{"formula": "K2EuO3", "sg": "#15", "xc": "r2SCAN", "unit cell volume (Z = 8) [Å³]": 826.6}
{"formula": "MgHg5Se4Te2", "sg": "P3m1", "xc": "PET-OMat-S (machine-learned potential)", "unit cell volume (12 atoms) [Å³]": 386.5, "volume per atom [Å³]": 32.21}
{"formula": "Hf3TiRh4Si4", "sg": "#8", "xc": "PBEsol", "unit cell volume [Å³]": 724.8, "number of atoms in the cell": 48, "volume per atom [Å³]": 15.10}
{"formula": "Ba2CoLiN", "sg": "#123", "xc": "PET-OMat-S (machine-learned potential)", "unit cell volume [Å³]": 123.7, "number of atoms in the cell": 5, "volume per atom [Å³]": 24.74}
{"formula": "Na2AuBO4", "sg": "#84", "xc": "r2SCAN", "unit cell volume (16 atoms) [Å³]": 184.5}
{"formula": "NaLiTa2O6", "sg": "#146", "xc": "MACE-MPA-0 (machine-learned potential)", "unit cell volume (hexagonal axes) [Å³]": 375.6, "number of formula units Z": 3}
{"formula": "Sn2SSe", "sg": "#26", "xc": "LDA", "unit cell volume [Å³]": 193.2, "number of formula units Z": 2, "volume per atom [Å³]": 24.14}
{"formula": "Na2B8O13", "sg": "P21/c", "xc": "PBE0", "unit cell volume (Z = 4) [Å³]": 1001}